Simulation summary

When ZnGe2F6 [Pmn21] is calculated with r2SCAN+rVV10, the total spin moment is 0.00 μB/formula unit. We ran r²SCAN on Mn4SiO7 [P63] and found that its total spin moment is 0.00 μB/formula unit.